CaSc2O4 (space group Cmcm), (110) surface by r²SCAN => E_surf 1.38 J/m2
triclinic Pb4Ti2Sb2O13(021) surface (space group P1) by r²SCAN+rVV10 => E_surf 1.16 J/m2
trigonal Li2Sr4Ca7Si4S14(0001) surface (space group P-3m1) by r²SCAN+rVV10 => E_surf 0.26 J/m2
Li16Zn8Al16Se37S2 (space group P1), (1-11) surface by r²SCAN+rVV10 => E_surf 0.70 J/m2
NaLiSn2Br3Cl3 (space group R3), (11-23) surface by r²SCAN+rVV10 => E_surf 0.23 J/m2
orthorhombic CaMgAg(100) surface (space group Pnma), top layer Ca, then Mg by r²SCAN => E_surf 0.83 J/m2
trigonal Sr2MgMn2P2O2(01-12) surface (space group P-3m1) by r²SCAN => E_surf 0.90 J/m2
rhombohedral CaPbTe2(10-14) surface (space group R-3m) by r²SCAN+rVV10 => E_surf 0.39 J/m2